When Ce2PdGa10 (I4/mmm) is calculated with r²SCAN, the logarithmic volume derivative of the magnetic moment is 0.37 and the incompressibility K is 79.7 GPa.